{"compound": "AgCrSe4V", "space_group": "P4_122, No. 91", "method": "r²SCAN+rVV10", "magnetization M [Bohr magnetons per atom]": 0.59}
{"compound": "Mg2Nb2O8V", "space_group": "C2/c, No. 15", "method": "r²SCAN+U", "magnetization M [Bohr magnetons per atom]": 0.00}
{"compound": "Ta2MnSi6", "space_group": "Immm", "method": "r²SCAN", "magnetization M [Bohr magnetons per atom]": 0.00}
{"compound": "MnMo2Zr", "space_group": "F-43m, No. 216", "system": "same cell size and shape as TiMo2Mn", "method": "AM05", "magnetization M [Bohr magnetons per atom]": 0.00}